Simulation summary

Q: What does r2SCAN+rVV10 with HSE06 band edges give for a Th-site vacancy (V_Th) in ThBa3Se5S2 [Imm2, orthorhombic] (in the growth that favours it most) (remark: further charges may be stable)?
A: The formation energy with Fermi level in mid gap is 3.40 eV.

Task: estimate the r²SCAN result for GaHfSi [Cmcm, orthorhombic].
Answer: bulk modulus 126 GPa

Task: estimate the r²SCAN result for Ca8SrBa6 [R-3, rhombohedral].
Answer: bulk modulus 12 GPa

Task: estimate the PET-OMat-S (machine-learned potential) result for CoNiHf3Si4 [Cm] (remark: without LO-TO splitting).
Answer: top optical phonon 438 cm⁻¹

Q: What does r²SCAN give for Ti2ZrO6 [Cm, monoclinic]?
A: The largest Pockels coefficient is 11.1 pm/V, the largest n3r is 140 pm/V and the largest n3r over the permittivity along the field is 3.80 pm/V.

Task: estimate the r²SCAN result for Rh4YBa [F-43m, cubic].
Answer: interband ε2 (3 eV) 17 and interband ε2 (5 eV) 7.5

Task: estimate the r2SCAN+D3(BJ)-ATM result for ordered NaAl0.5Ga0.5Te2 [I-42m, tetragonal].
Answer: lowest optical phonon at the zone centre (negative if imaginary) 62.55 cm⁻¹

Task: estimate the r2SCAN+rVV10 result for Tl4SeIF [P21/m, monoclinic].
Answer: energy above hull 34 meV/atom, cohesive energy 2.97 eV/atom, density 8.14 g/cm³ and formation energy with spin-orbit coupling -0.824 eV/atom

Task: estimate the r²SCAN result for PdBa2 [Pnma, orthorhombic].
Answer: electrons per atom (filled shells, Ba 5p) 6.0, band centre from the Fermi level (filled shells, Ba 5p) -14.36 eV, electrons per atom (filled shells, Pd 4d) 9.7 and band centre from the Fermi level (filled shells, Pd 4d) -2.69 eV

Q: What does r²SCAN give for Sn2Ag5Ba [Immm, orthorhombic]?
A: The colour CIELAB (L*) is 81, the colour CIELAB (a*) is 0.00, the colour CIELAB (b*) is 12 and the colour CIELAB (C*) is 12.

Q: What does r2SCAN+rVV10 shifted to the HSE06 gap give for C14H12Br2O2 [P-1, triclinic]?
A: The refractive index at long wavelengths is 1.88, the electronic permittivity is 3.54, the refractive index at 589 nm is 1.96, the birefringence at long wavelengths is 0.468, the birefringence at 589 nm is 0.568 and the Abbe number is 13.

Task: estimate the r²SCAN result for Y2Cu4AuGa3 [P-4m2].
Answer: electrons per atom (filled shells, Y 4d) 2.1, band centre from the Fermi level (filled shells, Y 4d) -2.39 eV, electrons per atom (filled shells, Cu 3d) 9.7, band centre from the Fermi level (filled shells, Cu 3d) -3.27 eV, electrons per atom (filled shells, Au 5d) 9.6 and band centre from the Fermi level (filled shells, Au 5d) -5.06 eV

Q: What does r²SCAN give for Pd5Sc2Ge [Pbam, orthorhombic]?
A: The absorption of a small sphere in water (400 to 700 nm) is 12 μm²/μm³ and the absorption of a small sphere in water (700 to 1350 nm) is 5.5 μm²/μm³.

Task: estimate the r²SCAN result for the La–F complex (La_Zr–F_i) in monoclinic ZrO2 [P21/c, monoclinic] (remark: La_Zr–F_i(+1) can rearrange into a lower defect; the host may rearrange around La_Zr–F_i(+1); a lower state of La_Zr–F_i(+1) may be missing; F_i(+1) can rearrange into a lower defect; F_i can rearrange into a lower defect).
Answer: binding energy (positive if they attract) (La_Zr(0) + F_i(+1) → La_Zr–F_i(+1)) 2.00 eV

Q: What does r2SCAN with spin–orbit coupling give for RhMn2Te6 [P-31m, trigonal]?
A: The magnetic anisotropy constant is 1.21 MJ/m³ and the magnetic anisotropy energy is 0.87 meV per magnetic atom.

Q: What does r²SCAN give for Ni6BBi2 [Fm-3m, cubic] (+0.5% uniaxial strain along [110])?
A: The volume is 13 Å³ per atom.